{"compound": "LaPtInGa₂", "space_group": "P4/nmm", "method": "r2SCAN", "plasma frequency [eV]": 4.59, "rms Fermi velocity [×10⁵ m/s]": 6.75, "resistivity times mean free path [×10⁻¹⁶ Ω m²]": 16.2, "lowest plasma frequency [eV]": 2.72, "highest plasma frequency [eV]": 5.29, "resistivity times mean free path along best axis [×10⁻¹⁶ Ω m²]": 12.2}